## titanium nitride
AM05 results
volume of the unit cell (Z = 4): 74.44 Å³

## TaNbRu2 (space group I4/mmm)
LAK results
volume of the unit cell: 132.1 Å³
number of atoms in the cell: 8
volume per atom: 16.51 Å³

## BeOsPb (space group I4mm)
GGA-PBEsol results
volume of the unit cell: 93.91 Å³
number of formula units Z: 2
volume per atom: 15.65 Å³

## MgCd3SeTe3 (space group R3m)
DFT-LDA results
volume of the unit cell (hexagonal axes): 754.0 Å³
number of formula units Z: 3

## RaCoO2Cl (space group Cmcm)
r²SCAN+U results
volume of the unit cell: 442.6 Å³
number of atoms in the cell: 20

## C<sub>5</sub>H<sub>13</sub>Cl<sub>3</sub>N<sub>2</sub>Zn (space group P2<sub>1</sub>, No. 4)
PET-MAD-S 1.6+D3(BJ) (machine-learned potential) results
volume of the unit cell (Z = 2): 516.7 Å³

## NaLiPd (space group Pnma, No. 62)
r2SCAN meta-GGA results
volume of the unit cell (Z = 4): 221.2 Å³
volume per atom: 18.43 Å³

## MgNbRuNi (space group F-43m, No. 216)
SevenNet-l3i5 (machine-learned potential) results
volume of the unit cell (16 atoms): 239.8 Å³
volume per atom: 14.99 Å³

## C<sub>2</sub>H<sub>8</sub>Br<sub>3</sub>CdN (space group P2<sub>1</sub>/c, No. 14)
r²SCAN+rVV10 results
volume of the unit cell: 815.4 Å³
number of formula units Z: 4

## TiNbCAs (space group P-6m2, No. 187)
HSE06 hybrid DFT results
volume of the unit cell: 108.0 Å³
number of formula units Z: 2

## Hf<sub>3</sub>InN (space group Pm-3m, No. 221)
GGA-PBE results
volume of the unit cell: 89.70 Å³
number of atoms in the cell: 5

## Mg3AlGaSe6 (space group R3m)
OFR2 results
volume of the unit cell (hexagonal axes): 791.0 Å³
number of formula units Z: 3
volume per atom: 23.97 Å³